{"compound": "HfV2Ru5B2", "space_group": "P4/mbm", "method": "r2SCAN meta-GGA", "unsigned quadrupole coupling constant (QCC) of V [MHz]": 1.79, "max. NQR freq. (V) [MHz]": 0.355, "EFG V_zz (B) [×10²¹ V/m²]": 0.16, "EFG asymmetry parameter η at the B site": 0.38, "unsigned quadrupole coupling constant (QCC) of B [MHz]": 0.158, "max. NQR freq. (B) [MHz]": 0.081}
{"compound": "I4mm BaSrTi2O6(110) [perovskite (100)]/F-43m InP(110) junction", "method": "r2SCAN+rVV10", "ideal work of separation (W_sep) [J/m2]": 0.712, "d_min (film–substrate) [Å]": 2.22, "interface dipole barrier [eV]": -0.157}